{"compound": "OScTi", "space_group": "P4/nmm", "system": "(0 0 1) facet", "method": "GGA-PBEsol", "WF [eV]": 1.6}
{"compound": "hR24-B3W", "system": "(10-14) facet", "method": "r²SCAN", "WF [eV]": 4.9}
{"compound": "Dy2Ge2Mg", "space_group": "P4/mbm", "system": "(1 0 0) facet, Mg termination above Ge", "method": "r²SCAN", "WF [eV]": 3.9}
{"compound": "AgSc4Zn", "space_group": "P4/mmm", "system": "(1 1 0) facet, 4.6 Å thick film", "method": "mBEEF", "WF [eV]": 3.2}